DFT results

Formula  Space group  Method  Result
Sr3Co2NbO9  C2  r2SCAN+U  main component Vzz of the EFG tensor at Co 10.2 ×10²¹ V/m²; asymmetry parameter of the electric field gradient at Co 0.17; Co quadrupolar coupling magnitude 104 MHz; frequency of the uppermost Co NQR line 22.2 MHz; main component Vzz of the EFG tensor at Nb -1.57 ×10²¹ V/m²; asymmetry parameter of the electric field gradient at Nb 0.70
Cs₂PoS₂  No. 36  r2SCAN+rVV10  main component Vzz of the EFG tensor at Po -229 ×10²¹ V/m²; asymmetry parameter of the electric field gradient at Po 0.13; main component Vzz of the EFG tensor at S 18.8 ×10²¹ V/m²; asymmetry parameter of the electric field gradient at S 0.12; S quadrupolar coupling magnitude 31.6 MHz; frequency of the uppermost S NQR line 15.8 MHz
FePt6Ag  P4/mmm  DFT-r2SCAN  main component Vzz of the EFG tensor at Fe -0.42 ×10²¹ V/m²; asymmetry parameter of the electric field gradient at Fe 0.00; main component Vzz of the EFG tensor at Ag 1.79 ×10²¹ V/m²; asymmetry parameter of the electric field gradient at Ag 0.00
Ca₄AlSi₃  No. 25  DFT-r2SCAN  main component Vzz of the EFG tensor at Al -0.93 ×10²¹ V/m²; asymmetry parameter of the electric field gradient at Al 0.52; Al quadrupolar coupling magnitude 3.29 MHz; frequency of the uppermost Al NQR line 0.942 MHz
SrPdSn  No. 14  DFT-r2SCAN  main component Vzz of the EFG tensor at Sr -2.97 ×10²¹ V/m²; asymmetry parameter of the electric field gradient at Sr 0.60; Sr quadrupolar coupling magnitude 21.9 MHz; frequency of the uppermost Sr NQR line 3.54 MHz; main component Vzz of the EFG tensor at Pd 11.6 ×10²¹ V/m²; asymmetry parameter of the electric field gradient at Pd 0.46
La₆InSn  No. 123  DFT-r2SCAN  main component Vzz of the EFG tensor at In -0.38 ×10²¹ V/m²; asymmetry parameter of the electric field gradient at In 0.00; In quadrupolar coupling magnitude 7.05 MHz; frequency of the uppermost In NQR line 1.18 MHz; main component Vzz of the EFG tensor at Sn 0.21 ×10²¹ V/m²; asymmetry parameter of the electric field gradient at Sn 0.00
CsTlSiS3  P-1  r2SCAN+rVV10  main component Vzz of the EFG tensor at Si 2.77 ×10²¹ V/m²; asymmetry parameter of the electric field gradient at Si 0.91
ScHfZn₄  No. 216  DFT-r2SCAN  main component Vzz of the EFG tensor at Sc 0.00 ×10²¹ V/m²; main component Vzz of the EFG tensor at Hf 0.00 ×10²¹ V/m²; main component Vzz of the EFG tensor at Zn 3.41 ×10²¹ V/m²; asymmetry parameter of the electric field gradient at Zn 0.00; Zn quadrupolar coupling magnitude 10.1 MHz; frequency of the uppermost Zn NQR line 3.02 MHz
HfZrB₄  No. 71  DFT-r2SCAN  main component Vzz of the EFG tensor at Hf 10.8 ×10²¹ V/m²; asymmetry parameter of the electric field gradient at Hf 0.08; Hf quadrupolar coupling magnitude 877 MHz; frequency of the uppermost Hf NQR line 188 MHz; main component Vzz of the EFG tensor at Zr 4.15 ×10²¹ V/m²; asymmetry parameter of the electric field gradient at Zr 0.10
Ca6AsP2N  P21/c  DFT-r2SCAN  main component Vzz of the EFG tensor at N 1.29 ×10²¹ V/m²; asymmetry parameter of the electric field gradient at N 0.94; N quadrupolar coupling magnitude 0.636 MHz; frequency of the uppermost N NQR line 0.626 MHz
TlICl₅  No. 15  r2SCAN+rVV10  main component Vzz of the EFG tensor at Tl -23.0 ×10²¹ V/m²; asymmetry parameter of the electric field gradient at Tl 0.55; main component Vzz of the EFG tensor at I -177 ×10²¹ V/m²; asymmetry parameter of the electric field gradient at I 0.02; I quadrupolar coupling magnitude 2950 MHz; frequency of the uppermost I NQR line 885 MHz
CoIn₂SnO₆  No. 146  r2SCAN+U  main component Vzz of the EFG tensor at Co 9.19 ×10²¹ V/m²; asymmetry parameter of the electric field gradient at Co 0.00; Co quadrupolar coupling magnitude 93.3 MHz; frequency of the uppermost Co NQR line 20.0 MHz; main component Vzz of the EFG tensor at Sn 2.58 ×10²¹ V/m²; asymmetry parameter of the electric field gradient at Sn 0.00